formula	space group	method	remark	formation energy [eV/atom]
Au₂Mg₅Y	Immm	r²SCAN	-	-0.5
O₆Ta₂Ti	C2/m	r2SCAN+U	-	-3.1
In₂Sn₇	P-31m	PBEsol+D3(BJ)	doubtful: it includes the strain energy of another functional's geometry	0.0
GeSY₂	R-3m	GGA-PBEsol	-	-1.6
RbAgHgSe2	I-4m2	HSE06	-	-0.6
NiRh₂S₄	Imma	r²SCAN	-	-0.5
CaGe₅P₆SSe₁₇	Pc	r2SCAN+rVV10	-	-0.3
BrIOU	Pc	r2SCAN+rVV10	-	-2.2